Calculated properties

When wolframite-type scandium tantalate (ε = +2.4% along [010], all other strain components zero) is calculated with SCAN (remark: doubtful), the hole mass (harmonic mean over directions) is 3.348 m_e.

When monoclinic LaBrI2 (space group P21/m) is calculated with DFT-PBEsol, the hole mass (harmonic mean over directions) is 0.643 m_e, the shear modulus (Hill average) is 14.38 GPa, the Young's modulus (Hill average) is 36.66 GPa, the Poisson's ratio (Hill average) is 0.275 and the longitudinal speed of sound in a polycrystal is 2.876 km/s.

We ran DFT-PBEsol on rhombohedral yttrium tungsten sulfide Y6WS12 (space group R-3) and found that its hole mass (harmonic mean over directions) is 0.578 m_e.

When tetragonal ZrSnSi2O8 (space group I-4) (under biaxial strain of +3% in the (001) plane, other dimensions fixed) is calculated with mBJ (remark: doubtful), the hole mass (harmonic mean over directions) is 2.157 m_e.